Computed values

monoclinic Sm3SbO3 [C2/m], at T = 300 K by DFT-r2SCAN → median group velocity of heat-carrying phonons along the direction of lowest thermal conductivity 1.4 km/s, median phonon lifetime (heat-carrying modes, minimum-κ direction) 11 ps
orthorhombic Rb4Br2IClF4 [Amm2] by DFT-HSE06 → computed energy band gap 3.44 eV